Calculated properties

ordered TiGe0.5Si1.5 (space group No. 59) was studied in r2SCAN meta-GGA, where its shortest Ge–Si bond length equals 2.46 angstrom, its nearest-neighbour spacing d(Si–Si) equals 2.52 angstrom, its shortest Ti–Si bond length equals 2.59 angstrom and its shortest Ti–Ge bond length equals 2.61 angstrom. As2Cu5Sr (space group No. 71) was studied in r2SCAN meta-GGA, where its shortest Cu–As bond length equals 2.35 angstrom, its nearest-neighbour spacing d(Cu–Cu) equals 2.39 angstrom and its shortest Sr–As bond length equals 3.09 angstrom. Within r2SCAN meta-GGA, AuPtZn2 (space group No. 47) is found to have a shortest Pt–Zn bond length of 2.68 angstrom, a nearest-neighbour spacing d(Zn–Zn) of 2.68 angstrom and a shortest Au–Zn bond length of 2.76 angstrom. Within r2SCAN meta-GGA, Hg4KNa2 (space group No. 139) is found to have a nearest-neighbour spacing d(Hg–Hg) of 3.00 angstrom, a nearest-neighbour spacing d(Na–Na) of 3.14 angstrom and a shortest K–Hg bond length of 3.46 angstrom. Within r2SCAN meta-GGA, LaGa2Al6 (space group P4/mmm) is found to have a nearest-neighbour spacing d(Ga–Ga) of 2.50 angstrom, a shortest Ga–Al bond length of 2.63 angstrom, a nearest-neighbour spacing d(Al–Al) of 2.85 angstrom and a shortest La–Ga bond length of 3.19 angstrom. Within r2SCAN meta-GGA, Ir4Sc4Y5 (space group No. 87) is found to have a shortest Sc–Ir bond length of 2.66 angstrom and a shortest Y–Ir bond length of 2.93 angstrom. H4NO3V (space group No. 57) was studied in r²SCAN+rVV10, where its shortest N–H bond length equals 1.02 angstrom and its shortest V–O bond length equals 1.63 angstrom. Se2W (space group No. 12) was studied in r²SCAN+rVV10, where its shortest W–Se bond length equals 2.51 angstrom. Within r²SCAN+rVV10, I2Sc2Se (space group No. 166) is found to have a shortest Sc–Se bond length of 2.68 angstrom and a shortest Sc–I bond length of 2.98 angstrom. Ga2PdPtZr2 (space group No. 187) was studied in r2SCAN meta-GGA, where its shortest Pd–Ga bond length equals 2.58 angstrom, its shortest Pt–Ga bond length equals 2.58 angstrom and its nearest-neighbour spacing d(Zr–Zr) equals 2.95 angstrom. Within r2SCAN meta-GGA, Ag4RhZn5 (space group No. 123) is found to have a shortest Rh–Zn bond length of 2.57 angstrom and a shortest Ag–Zn bond length of 2.72 angstrom. Within r2SCAN meta-GGA, CuMg6Ni5 (space group No. 65) is found to have a shortest Mg–Ni bond length of 2.60 angstrom and a shortest Mg–Cu bond length of 2.64 angstrom. Within r2SCAN meta-GGA, FeMnN2 (space group No. 160) is found to have a shortest Mn–N bond length of 1.90 angstrom and a shortest Fe–N bond length of 1.91 angstrom. Within r2SCAN meta-GGA, MgZr6Sn (space group P-6m2) is found to have a nearest-neighbour spacing d(Zr–Zr) of 3.10 angstrom, a shortest Zr–Sn bond length of 3.14 angstrom and a shortest Mg–Zr bond length of 3.16 angstrom. BiCu2Se3 (space group No. 9) was studied in r²SCAN+rVV10, where its shortest Cu–Se bond length equals 2.37 angstrom and its shortest Bi–Se bond length equals 2.72 angstrom. Within r2SCAN meta-GGA, Ir3Nb2Ta (space group No. 123) is found to have a shortest Ta–Ir bond length of 2.78 angstrom and a shortest Nb–Ir bond length of 2.80 angstrom. Within r2SCAN meta-GGA, Sn7Zr10 (space group No. 162) is found to have a shortest Zr–Sn bond length of 2.81 angstrom and a nearest-neighbour spacing d(Zr–Zr) of 2.97 angstrom. Within r2SCAN meta-GGA, TaPdPt3 (space group C2/c) is found to have a nearest-neighbour spacing d(Pt–Pt) of 2.75 angstrom, a shortest Pd–Pt bond length of 2.76 angstrom and a shortest Ta–Pt bond length of 2.76 angstrom. Within r2SCAN meta-GGA, PdGa8 (space group I4/mmm) is found to have a shortest Pd–Ga bond length of 2.70 angstrom and a nearest-neighbour spacing d(Ga–Ga) of 2.71 angstrom. Within r2SCAN meta-GGA, CuH3LiNa (space group No. 11) is found to have a shortest Cu–H bond length of 1.59 angstrom, a shortest Li–H bond length of 1.90 angstrom and a shortest Na–H bond length of 2.26 angstrom. Within r2SCAN meta-GGA, BaO6 (space group No. 61) is found to have a nearest-neighbour spacing d(O–O) of 1.26 angstrom and a shortest Ba–O bond length of 2.68 angstrom. Within r²SCAN+rVV10, In2SeTe3Zn (space group No. 1) is found to have a shortest Zn–Se bond length of 2.47 angstrom, a shortest In–Se bond length of 2.63 angstrom and a shortest Zn–Te bond length of 2.65 angstrom. Au4Mg4Sc3 (space group No. 71) was studied in r2SCAN meta-GGA, where its shortest Mg–Au bond length equals 2.73 angstrom and its shortest Sc–Au bond length equals 2.83 angstrom. C2GeMo4Zn (space group No. 187) was studied in r2SCAN meta-GGA, where its shortest Mo–C bond length equals 2.10 angstrom, its shortest Mo–Ge bond length equals 2.66 angstrom and its shortest Mo–Zn bond length equals 2.79 angstrom.